[r2SCAN+rVV10 with HSE06 band edges] PtSeTe/WSeTe heterobilayer (remark: this method failed a lab check: barrier for holes): valence-band edge of the bottom layer above that of the top layer = 0.0718 eV
[r2SCANh] KHI2 (space group C2/m, monoclinic): magnetic moment per atom = 0.00 Bohr magnetons per atom
[r²SCAN] BaSr2Ca5 (space group Pbam): magnetisation μ_0M = 0.002 T, degree of spin polarisation at the Fermi energy = 2 %
[r²SCAN] MgNi5Al4 (space group P4/mmm, tetragonal): L* = 69, a* value = 6, CIELAB yellow-blue coordinate b* = -9, CIELAB chroma C* = 10
[GGA-PBEsol] C15 NbCo2, La_Nb center, 1 in every 8 substituted: N(E) within ~0.4 eV of E_F = 1.398 states/eV per atom
[HSE12s] SrMgAg2In2 (space group P-3m1, trigonal), +1% biaxial strain parallel to (0001): theoretical E_g = 0.00 eV
[r²SCAN] BaAlF6 (space group Fm-3m, cubic): formation energy from the elements = -3.37 eV per atom
[r2SCAN+U] CaLaCrSnO6 (space group Pc, monoclinic): shear modulus G = 88.7 GPa, Young's modulus E = 228 GPa, Poisson's ratio ν = 0.29, theoretical density = 6.06 g/cc, bulk modulus B = 177 GPa, A^U = 0.04
[GGA-PBEsol] K2CaGeO4 (space group I-4, tetragonal): lowest optical phonon frequency at Γ (imaginary shown as negative) = 67.14 1/cm, average high-frequency dielectric constant = 2.865, n_avg (long-wavelength limit, mean over directions) = 1.693, optical anisotropy Δn (n_e − n_o) = -0.016
[BLYP] Ti3Fe4Sn (space group P4/mmm, tetragonal) (remark: doubtful: it includes the strain energy of another functional's geometry): formation energy from the elements = -0.17 eV per atom
[r2SCAN+rVV10 shifted to the HSE06 gap] C12H30O24Sm2 (space group P-1, triclinic): refractive index n (λ → ∞) = 1.59, electronic part of the relative permittivity (ε_el) = 2.54, 589 nm refractive index = 1.61, long-wavelength birefringence = 0.140, birefringence value (Δn) at λ = 589 nm = 0.160, constringence = 38
[r²SCAN] CoNiPt2 (space group Cmmm, orthorhombic): V_zz(Co) = 6.20 ×10²¹ V/m², Co quadrupolar coupling constant C_Q (absolute value) = 63.0 MHz, highest zero-field quadrupole resonance frequency of the Co nuclei = 13.4 MHz, V_zz(Ni) = -1.77 ×10²¹ V/m²
[HSE06+SOC] Sr2MgBi2 (space group Cmc2_1, orthorhombic): intrinsic Seebeck coefficient at 300 K with DOS scattering = -786 uV/K, intrinsic Seebeck coefficient at 600 K with DOS scattering = -387 uV/K, intrinsic Seebeck coefficient at 900 K with DOS scattering = -252 uV/K
[optB88-vdW] PtGe (space group P6_3/mmc, hexagonal): N(E) within ~0.2 eV of E_F = 0.475 states/eV per atom, mean Fermi speed = 7.951 10⁵ m/s
[r²SCAN] Sc5Au2Sb (space group I4/mcm, tetragonal): average Sc Bader charge = 1.43 e, average Au Bader charge = -2.38 e, average Sb Bader charge = -2.15 e
[r²SCAN] FeCoSn2 (space group P2/m, monoclinic), (1 0 0) face, a half-occupied layer of FeCo termination above 3 Sn: electron work function = 4.15 eV